Computed values

Crystal	Space group	Method	Remark	Result
rhombohedral Ga₇P₂As₅	R3m, no. 160	LDA	-	unit cell volume (hexagonal axes) 901.9 Å³; number of formula units Z 3
tetragonal dysprosium iron boride DyFeB	P4/nmm, no. 129	r2SCAN+rVV10	-	unit cell volume (Z = 2) 93.00 Å³; volume per atom 15.50 Å³
rhombohedral Na₂MgC₂O₆	R3̄, no. 148	r2SCAN	-	unit cell volume (hexagonal axes) 339.7 Å³; number of atoms in the cell 33
fcc copper	-	CHGNet 0.3.0 (machine-learned potential)	-	unit cell volume 47.32 Å³; number of atoms in the cell 4
hexagonal silver boride Ag₂B	P6₃/mmc, no. 194	LDA	-	unit cell volume 79.91 Å³; number of atoms in the cell 6; volume per atom 13.32 Å³
InPbTe	R-3m	rev-vdW-DF2	-	unit cell volume (hexagonal axes, 18 atoms) 689.8 Å³
HfTaN2	P-6m2	PBE	-	unit cell volume (Z = 1) 44.69 Å³; volume per atom 11.17 Å³
tetragonal copper palladium tin selenide Cu₂PdSnSe₄	I4̄2m, no. 121	r2SCAN	-	unit cell volume 368.6 Å³; number of atoms in the cell 16
orthorhombic Zr-Cu compound Zr₃Cu₅	Cmce, no. 64	r2SCAN	-	unit cell volume 1023 Å³; number of atoms in the cell 64; volume per atom 15.98 Å³
Cs4Ba3SrAs2Sb2	Fmm2	PET-OMAD-S+D3(BJ) (machine-learned potential)	-	unit cell volume 2064 Å³; number of formula units Z 4; volume per atom 43.00 Å³
tetragonal magnesium manganese silicide MgMnSi	P4/nmm, no. 129	r2SCAN	doubtful	unit cell volume 94.87 Å³; number of formula units Z 2; volume per atom 15.81 Å³
tetragonal ordered Mg₀.₆₂₅Zn₀.₃₇₅O	P4/mmm, no. 123	r2SCAN	-	unit cell volume 151.5 Å³; number of atoms in the cell 16; volume per atom 9.470 Å³
Mg2LaNiCu8	P63/mmc	PBE	-	unit cell volume (Z = 2) 361.2 Å³
PmMnOSe2	P4/nmm	r2SCAN	-	unit cell volume (10 atoms) 202.1 Å³
Zn8(SO)(O2)7	R3	r2SCANh	-	unit cell volume (hexagonal axes) 722.2 Å³; number of atoms in the cell 72
tetragonal Ba-Au compound Ba₂Au	I4/mmm, no. 139	MACE-MPA-0 (machine-learned potential)	-	unit cell volume 256.1 Å³; number of formula units Z 2